- NiAuPd3Ag [P-6m2, no. 187]: optPBE-vdW enthalpy of formation 0.12 eV per atom
- Ti2Ni2Cu2GaAl [P-4m2, no. 115]: r²SCAN enthalpy of formation -0.47 eV per atom
- NaLi2Nb3N6 [C2/m, no. 12]: r²SCAN enthalpy of formation -1.04 eV per atom
- Ag3Ga2 [P-3m1, no. 164]: r²SCAN enthalpy of formation 0.05 eV per atom
- Ba2FePdO6 [Fm-3m, no. 225]: r²SCAN+U enthalpy of formation -1.90 eV per atom
- La2CrRu3P4 [P-4m2, no. 115]: LDA (remark: doubtful: it includes the strain energy of another functional's geometry) enthalpy of formation -0.87 eV per atom
- YLuAg2Te4 [P-3m1, no. 164], periodic 1/1 multilayer: SCAN (remark: doubtful: it includes the strain energy of another functional's geometry) enthalpy of formation -0.95 eV per atom
- In2AlSb3 [Cm, no. 8]: r²SCAN enthalpy of formation 0.02 eV per atom
- Ag3CrBr2F6 [P-1, no. 2]: r²SCAN+U enthalpy of formation -1.62 eV per atom
- NaAgIn2Se3Te [P1, no. 1]: PBEsol+D3 enthalpy of formation -0.52 eV per atom
- TiIrGa5 [P4/mmm, no. 123]: r²SCAN enthalpy of formation -0.41 eV per atom
- RbLiSe [P-6m2, no. 187]: PET-OMat-S+D3(BJ) (machine-learned potential) enthalpy of formation -1.18 eV per atom
- NbWSeS3 [Pm]: r²SCAN+rVV10 enthalpy of formation -0.99 eV per atom
- TlFe3(SO4)2(OH)6 [R-3m]: r²SCAN+U enthalpy of formation -1.46 eV per atom
- TiTaC2 [P4/mmm, no. 123]: r²SCAN enthalpy of formation -0.90 eV per atom
- MoCoPd2 [P4/mmm, no. 123]: MACE-MPA-0 (machine-learned potential) enthalpy of formation 0.13 eV per atom
- Hf2ZrFe6Al3 [Immm, no. 71]: MACE-MPA-0 (machine-learned potential) enthalpy of formation -0.32 eV per atom
- ScNiAl [P6_3/mmc, no. 194]: PET-OMat-S (machine-learned potential) enthalpy of formation -0.56 eV per atom
- Tl2Nb3HS6 [P6_3/mcm, no. 193]: r²SCAN enthalpy of formation -1.04 eV per atom
- BaH2 [Pnma]: revPBE+D3 enthalpy of formation -0.57 eV per atom; vs measured: formation enthalpy = -171.5 kJ/mol (orthorhombic, 298 K)
- NaCd2ScCl8 [P2/m]: r²SCAN+rVV10 enthalpy of formation -1.88 eV per atom
- Cs2WCl4I2 [I4/mmm, no. 139]: r²SCAN+SOC enthalpy of formation -1.41 eV per atom
- neptunium tetrabromide [C2/m, no. 12]: r²SCAN+rVV10 enthalpy of formation -1.59 eV per atom; vs measured: formation enthalpy = -183 kcal/mol (298 K)
- MgHgSi2As4 [I-4]: r²SCAN enthalpy of formation -0.24 eV per atom
- Mo2Ir [P-6m2, no. 187]: optB88-vdW enthalpy of formation -0.01 eV per atom
- ZrTi2Pd4Sb4 [I-42m]: PET-MAD-S 1.6 (machine-learned potential) enthalpy of formation -0.67 eV per atom
- cesium hexafluoroosmate(V) [R-3m, no. 166]: rSCAN (remark: doubtful: it includes the strain energy of another functional's geometry) enthalpy of formation -2.44 eV per atom
- ZrTiGe [P4/nmm]: r²SCAN enthalpy of formation -0.82 eV per atom
- Chevrel-phase ThMo6S8: r²SCAN enthalpy of formation -1.10 eV per atom
- SnCd2ZnSe4 [P1, no. 1]: HSE enthalpy of formation -0.60 eV per atom
- PaAuSn [P6_3/mmc, no. 194]: GGA-PBEsol enthalpy of formation -0.35 eV per atom
- Zn2Sc2S5 [R-3m, no. 166]: r²SCAN+rVV10 enthalpy of formation -1.49 eV per atom